Simulation summary

| compound | space group | method | cell volume [Å³] | number of atoms in the cell |
|---|---|---|---|---|
| monoclinic ordered Sc0.6In0.2Al0.2N | Cm | PET-MAD-S 1.6+D3(BJ) (machine-learned potential) | 217.6 | 20 |